Calculated properties

W2Mo6Cr (P-3m1)
functional: r2SCAN meta-GGA
total spin moment: 0.00 μB per formula unit

monoclinic Na2UO3 (C2/m)
functional: r2SCAN meta-GGA
total spin moment: 2.00 μB per formula unit

tetragonal Ra2Fe3O6(O2) (I-42m)
functional: HSE06 hybrid DFT
total spin moment: 1.00 μB per formula unit

tetragonal La3BiO2 (I4/mmm)
functional: r2SCAN meta-GGA
total spin moment: 0.00 μB per formula unit

orthorhombic TaMnIrNi (Pmmm)
functional: HSE06 hybrid DFT
remark: another spin order may be lower
total spin moment: 2.85 μB per formula unit

Cd2V2O7 (C2/m)
functional: r²SCANh
total spin moment: 0.00 μB per formula unit

Ti4NbCN4 (R3m)
functional: r2SCAN meta-GGA
total spin moment: 0.00 μB per formula unit

rhombohedral GdRuAl4Ge2 (R-3m)
functional: r2SCAN meta-GGA
remark: the magnetic order is undecided
total spin moment: 0.00 μB per formula unit

tetragonal Pd2AuAl (P4/mbm)
functional: r2SCAN meta-GGA
total spin moment: 0.00 μB per formula unit

monoclinic NbS2Cl2 (C2/m)
functional: r²SCAN+D4
total spin moment: 0.00 μB per formula unit

monoclinic Mo3Fe3SnGe (Pm)
functional: DFT (PBE)
remark: another spin order may be lower
total spin moment: 6.51 μB per formula unit

CsNa2H2F (Immm)
functional: HSE06 hybrid DFT
total spin moment: 0.00 μB per formula unit

tetragonal CaLaYAg (P4mm)
functional: r2SCAN meta-GGA
total spin moment: 0.02 μB per formula unit

ScNbAl4 (F-43m)
functional: r2SCAN meta-GGA
total spin moment: 0.00 μB per formula unit

monoclinic AuTl3Bi (C2/m)
functional: r2SCAN meta-GGA
total spin moment: 0.00 μB per formula unit

tetragonal V7Hg2 (I4/mmm)
functional: r2SCAN meta-GGA
total spin moment: 0.00 μB per formula unit

SbO(PO4) (C2/c)
functional: r2SCAN meta-GGA
total spin moment: 0.00 μB per formula unit

tetragonal Gd2AsO2 (I4/mmm)
functional: HSE06 hybrid DFT
remark: another spin order may be lower
total spin moment: 13.77 μB per formula unit

orthorhombic Ta2VNi6Ga3 (Immm)
functional: r2SCAN meta-GGA
total spin moment: 0.00 μB per formula unit

monoclinic Hg2BeTe3 (Cc)
functional: HSE06 hybrid DFT
total spin moment: 0.00 μB per formula unit

tetragonal NdInOSe2 (P4/nmm)
functional: DFT (PBEsol)
remark: another spin order may be lower
total spin moment: 2.92 μB per formula unit

trigonal MnTe2 (P-3m1)
functional: rev-vdW-DF2
total spin moment: 2.83 μB per formula unit

VSiO4 (I41md)
functional: DFT-LDA
total spin moment: 1.00 μB per formula unit

hexagonal Y10Ge3Si3 (P-62m)
functional: r2SCAN meta-GGA
total spin moment: 0.00 μB per formula unit

rhombohedral Ni2HfZrS6 (R-3m)
functional: r²SCAN+rVV10
total spin moment: 0.00 μB per formula unit

Co5Al2In (I4/mmm)
functional: r2SCAN meta-GGA
remark: another spin order may be lower
total spin moment: 6.01 μB per formula unit

tetragonal SeS (P4/nmm)
functional: r²SCAN+rVV10
total spin moment: 0.00 μB per formula unit

V4GaS8 (F-43m)
functional: r2SCAN meta-GGA
total spin moment: 5.00 μB per formula unit

rhombohedral Na6Ag7 (R-3m)
functional: r²SCAN+rVV10
total spin moment: 0.00 μB per formula unit

tetragonal SrCd2Ge2 (I4/mmm)
functional: r2SCAN meta-GGA
total spin moment: 0.00 μB per formula unit

tetragonal V3PdCu (I4mm)
functional: r2SCAN meta-GGA
total spin moment: 0.00 μB per formula unit

MgBeP4O12 (C2221)
functional: r2SCAN meta-GGA
total spin moment: 0.00 μB per formula unit